Simulation summary

## orthorhombic Zr2TiCo3Cu6 [Fmmm, #69]
EAM (force field) results
remark: doubtful: it relaxed to a cell whose proportions differ from the given one's by over 8%
unit cell volume (Z = 4): 638.4 Å³

## Ti3Ta5 [P4/mmm]
MACE-MPA-0 (machine-learned potential) results
remark: doubtful: it relaxed to a cell whose proportions differ from the given one's by over 8%
unit cell volume: 142.0 Å³
number of formula units Z: 1